Calculated properties

orthorhombic Ca₈Ga₁₂O₂₅(O₂) (Amm2, no. 38) was studied in r2SCAN, where its energy of the self-trapped hole level above the valence band maximum equals 2.84 eV, its self-trapping energy for holes equals 1.40 eV and its depth of the self-trapped hole level on O equals 2.84 eV.